{"compound": "lithium nickel oxide (LiNiO2)", "space_group": "P2_1/c, No. 14", "method": "r²SCAN+U, harmonic, at constant volume", "phonon heat capacity at 298 K in the harmonic approximation (r2SCAN+U) [J/(mol K)]": 75.2}
{"compound": "AlTiO3", "space_group": "Pnma", "method": "r²SCAN+U, harmonic, at constant volume", "phonon heat capacity at 298 K in the harmonic approximation (r2SCAN+U) [J/(mol K)]": 86.5}
{"compound": "Li2CrO2F", "space_group": "P-3m1", "method": "harmonic phonons (r²SCAN+U, with PBE+U's Born charges)", "phonon heat capacity at 298 K in the harmonic approximation (r2SCAN+U) [J/(mol K)]": 113.4}